Simulation summary

We ran r²SCAN on VCrRuSi (space group #216) and found that its site moments (V) is -0.78 μB, its site moments (Cr) is 1.55 μB and its site moments (Ru) is 0.20 μB. We ran r²SCAN on VFeZn2 (space group #139) and found that its site moments (V) is -1.37 μB and its site moments (Fe) is 2.59 μB. We ran r²SCAN+U on K2MnVCl6 (space group #14) and found that its site moments (Mn) is 4.50 μB and its site moments (V) is 2.55 μB. When Cs3Rb3MnCl8 (space group #166) is calculated with r²SCAN+U+rVV10, the site moments (Mn) is 4.55 μB. When Ag3MnO4 (space group #15) is calculated with r²SCAN+U, the site moments (Mn) is 1.67 μB. We ran r²SCAN+rVV10 on EuAl2Br8 (space group #13) and found that its site moments (Eu) is 6.93 μB. We ran r²SCAN on TlAg2F6 (space group #14) and found that its site moments (Ag) is 0.33 μB. We ran r²SCAN+rVV10 on Ba4MnAs4 (space group #137) and found that its site moments (Mn) is 3.47 μB and its site moments (As) is -0.12 μB. We ran r²SCAN on Fe2Co5Si (space group #55) and found that its site moments (Fe) is 2.97 μB and its site moments (Si) is -0.08 μB. We ran r²SCAN+rVV10 on MgInPuCl6 (space group #163) and found that its site moments (Pu) is 4.71 μB. We ran r²SCAN on Fe5ZnAl2 (space group #139) and found that its site moments (Zn) is -0.07 μB and its site moments (Al) is -0.11 μB. We ran r²SCAN+rVV10 on KAgPuS3 (space group #11) and found that its site moments (Ag) is 0.00 μB. When CuMnS4 (space group P21/c) is calculated with r²SCAN, the site moments (Cu) is -0.16 μB and the site moments (Mn) is 4.10 μB. We ran r²SCAN+U on MgZnCoF6 (space group #163) and found that its site moments (Co) is 2.65 μB. When Sc6FeBi2 (space group #189) is calculated with r²SCAN, the site moments (Fe) is 2.41 μB. We ran r²SCAN+U on Sr8CoFe7O24 (space group #221) and found that its site moments (Co) is 2.69 μB.